DFT results

| compound | symmetry | functional | result |
|---|---|---|---|
| low-temperature LaIr2Si2 | - | GGA-PBE | unit cell volume 177.7 Å³; number of atoms in the cell 10 |
| BaEu3Zn2 | P4mm, No. 99 | GGA-PBEsol | unit cell volume 187.6 Å³; number of formula units Z 1 |
| Ga2BSbAs2 | P3m1, No. 156 | r2SCAN+D3(BJ)-ATM | unit cell volume (6 atoms) 126.1 Å³ |
| YAg7O12 | Im-3, No. 204 | r²SCAN | unit cell volume 477.0 Å³; number of formula units Z 2; volume per atom 11.93 Å³ |